Computed values

Calculations on tetragonal ScCu$_{2}$O$_{4}$ (space group I4$_{1}$/a) (lattice fixed to that of GdCu$_{2}$O$_{4}$) with DFT-PBEsol yield a compression modulus of 99 GPa.
Calculations on tetragonal NbVPd$_{2}$ (space group P4/mmm) with r2SCAN + spin-orbit coupling yield a V orbital magnetic moment (spin quantization axis along c) of -0.027 Bohr magnetons and a vanadium orbital moment m$_{orb}$ for S ∥ a of -0.017 Bohr magnetons.
With r2SCAN+rVV10, we obtain for a-Te$_{0.53}$Ge$_{0.26}$P$_{0.14}$Si$_{0.07}$ (remark: a learned potential made the glass; its conductivities tend to be high) a glass-limit thermal conductivity at 300 K from Cahill's formula of 0.29 W/(m·K), a Cahill minimum lattice thermal conductivity κ$_{min}$ at high temperature of 0.30 W/(m·K), a longitudinal wave velocity of 2.52 km/s and a transverse sound velocity of 1.40 km/s.
Calculations on orthorhombic Al$_{3}$P$_{2}$As (space group Imm2) (+1.6% isotropic strain within the (001) plane) with DFT-PBEsol yield a calculated energy band gap of 1.2 eV.
With hybrid DFT (HSE06), we obtain for FeGaV3Se8 (space group R3m) a calculated energy band gap of 0.0 eV.
Calculations on the (102) surface of tetragonal Cs$_{3}$W$_{2}$Si$_{2}$N$_{8}$ (space group I-42d) with DFT (r2SCAN) yield a γ$_{surf}$ of 1.0 J m-2.
With hybrid DFT (HSE06), we obtain for a configurationally random alloy of Ga$_{0.75}$In$_{0.25}$TaO$_{4}$ (space group P2/c) a calculated band gap with SOC of 5.22 eV, a calculated lowest direct bandgap of 5.47 eV and a calculated band-gap bowing of 0.15 eV.
With DFT (r2SCAN), we obtain for the neutral Va$_\text{Sn}$ defect in β-IrSn$_{4}$ (tin chemical potential at its upper limit) a defect formation energy without geometry optimisation of 1.97 eV and a net moment change of 0.0 Bohr magnetons.
Calculations on an ErZn$_{12}$ contact on Cd$_{2}$SeTe (110) with DFT (r2SCAN) yield an areal energy density of the interface of 0.39 J m-2.
Calculations on tin-119 Mössbauer spectra of monoclinic HgSn$_{4}$Br$_{8}$ (space group C2/m) with r2SCAN+rVV10 yield an average Mössbauer isomer shift (IS) referenced to CaSnO$_{3}$ or SnO$_{2}$ of 3.87 mm/s.
With DFT (r2SCAN), we obtain for orthorhombic SrIrPt (space group Imma) an EFG tensor eigenvalue V$_{zz}$ for Sr of -1.28 ×10²¹ V/m², an EFG asymmetry parameter η at the Sr site of 0.19, a modulus of the strontium nuclear quadrupole coupling e²Qq/h of 9.47 MHz and a highest Sr NQR frequency of 1.57 MHz.
Calculations on orthorhombic BiCu$_{3}$S$_{3}$ (space group P2$_{1}$2$_{1}$2$_{1}$) with DFT (r2SCAN) (remark: the highest of several in any direction) yield a zone-center LO phonon frequency of 346 cm-1.